First-principles data

[r2SCAN with HSE06's shift] amorphous Hf18Ti8Zr7.3O66.7 (remark: a learned potential made the glass): theoretical Tauc-plot optical bandgap = 4.357 eV, refractive index (633 nm) = 2.194
[r2SCAN with HSE06's shift] amorphous Si16Ge10.1Al4.5B4.2O65.2 (remark: a learned potential made the glass): theoretical Tauc-plot optical bandgap = 5.728 eV, refractive index (633 nm) = 1.535
[r2SCAN with HSE06's shift] amorphous Si23.4Al9.2Ca5.8O51.7N9.9 (remark: a learned potential made the glass): theoretical Tauc-plot optical bandgap = 5.727 eV, refractive index (633 nm) = 1.624
[r2SCAN with HSE06's shift] amorphous arsenic-selenium (14 at.% As and 86 at.% Se) (remark: a learned potential made the glass; this method failed a lab check: Tauc gap, between like materials): theoretical Tauc-plot optical bandgap = 1.481 eV
[r2SCAN with HSE06's shift] amorphous Hf17.9Y14.6La4O63.6 (remark: a learned potential made the glass): theoretical Tauc-plot optical bandgap = 5.562 eV, refractive index (633 nm) = 2.050
[r2SCAN with HSE06's shift] amorphous Hf16Al12.1Sr10.9O61 (remark: a learned potential made the glass): theoretical Tauc-plot optical bandgap = 5.507 eV, refractive index (633 nm) = 1.861
[r2SCAN with HSE06's shift] amorphous Si53Al47 oxynitride with 18% N (remark: a learned potential made the glass): theoretical Tauc-plot optical bandgap = 5.820 eV, refractive index (633 nm) = 1.675
[r2SCAN with HSE06's shift] amorphous Si26.1Ba16O37N20.8 (remark: a learned potential made the glass): theoretical Tauc-plot optical bandgap = 4.52 eV, refractive index (633 nm) = 1.800
[r2SCAN with HSE06's shift] amorphous germanium-arsenic-selenium (11 at.% Ge, 19 at.% As and 70 at.% Se) (remark: a learned potential made the glass; this method failed a lab check: Tauc gap, between like materials): theoretical Tauc-plot optical bandgap = 1.711 eV
[r2SCAN with HSE06's shift] amorphous Al28B7Ca6.2O58.8 (remark: a learned potential made the glass): theoretical Tauc-plot optical bandgap = 5.925 eV, refractive index (633 nm) = 1.640
[r2SCAN with HSE06's shift] amorphous arsenic-tellurium-selenium-sulfur (25 at.% As, 27 at.% Te, 29 at.% Se and 19 at.% S) (remark: a learned potential made the glass; this method failed a lab check: Tauc gap, between like materials): theoretical Tauc-plot optical bandgap = 0.968 eV
[r2SCAN with HSE06's shift] amorphous Si27.3B4.5Al2.8O65.5 (remark: a learned potential made the glass): theoretical Tauc-plot optical bandgap = 7.868 eV, refractive index (633 nm) = 1.464
[r2SCAN with HSE06's shift] amorphous Si80B20 oxynitride with 29% N (remark: a learned potential made the glass): theoretical Tauc-plot optical bandgap = 4.96 eV, refractive index (633 nm) = 1.614